Crystal & Space group & Theory & E above hull [meV atom⁻¹] & Cohesive energy (E$_{coh}$) [eV/atom] & Density of states at the Fermi level [per eV per atom] & Band-structure Sommerfeld coefficient γ$_{band}$ [mJ/(mol K²)] & ρ [g/cm³] & E$_{form}$ (SOC) [eV/atom] & experiment \\
\hline
Mg2 Rh1 Te1 & Cmcm & DFT-r2SCAN & 122 & 3.42 & 0.26 & 2.48 & 5.42 & -0.634 & - \\
As1 Ba2 Sb2 Sn2 & C2/m & r2SCAN+rVV10 & 68 & 3.60 & 0.29 & 4.83 & 5.86 & -0.738 & - \\
Ag4 Pt1 Y5 & P4/mmm & DFT-r2SCAN & 15 & 4.29 & 0.60 & 14.1 & 7.65 & -0.514 & - \\
PdRhIrS4 & Imma & DFT-r2SCAN & 49 & 4.56 & 0.59 & 9.80 & 7.20 & -0.494 & - \\
BaAu6Sn2 & P4/mmm & DFT-r2SCAN & 52 & 3.56 & 0.26 & 5.58 & 12.64 & -0.319 & - \\
Ce1 In1 Pt4 & F$\bar{4}$3m & DFT-r2SCAN & 7 & 5.72 & 0.81 & 11.40 & 15.53 & -0.852 & Sommerfeld coefficient 2500.2 mJ/(mol K²) \\
Au8 Ca1 La2 & C2/m & DFT-r2SCAN & 33 & 4.13 & 0.27 & 6.8 & 12.62 & -0.735 & - \\
O12 Ta1 Ti5 & C2/m & DFT-r2SCAN & 6 & 6.91 & 0.36 & 15.1 & 5.29 & -3.268 & - \\